[r2SCAN] CaAg2Al in Pnma, orthorhombic: net magnetic moment = 0.00 μB per atom
[MS1] VPd3 in Pm-3m, cubic: net magnetic moment = 0.34 μB per atom
[r2SCAN] ErCr2Ga2 in I4/mmm, tetragonal: net magnetic moment = 0.55 μB per atom
[r2SCAN+rVV10] monoclinic ZrMo2O8 in C2/c, monoclinic: net magnetic moment = 0.00 μB per atom
[r2SCAN+rVV10] CuAu-I-type PtMn, uniaxial strain ∥ [001]: -0.8%: net magnetic moment = 0.00 μB per atom
[vdW-DF2] Cr3Pd7 in C2/m, monoclinic, (110)-oriented surface, 14.9 Å thick (remark: not the ground state): net magnetic moment = 0.99 μB per atom
[r2SCAN+U] NaCo(HCO2)3 in C2, monoclinic: net magnetic moment = 0.00 μB per atom
[r2SCAN] Ni2Pt8Cu in C2/m, monoclinic: net magnetic moment = 0.35 μB per atom
[r2SCAN+U] CaMn4O8 in C2/m, monoclinic: net magnetic moment = 1.08 μB per atom
[r2SCAN] Zr5Si3O in P63/mcm, hexagonal: net magnetic moment = 0.00 μB per atom
[r2SCAN] Ba7Sr2Ag2 in Cm, monoclinic: net magnetic moment = 0.00 μB per atom
[r2SCAN+rVV10] CrW2Te2Se4 in Pc, monoclinic: net magnetic moment = 0.00 μB per atom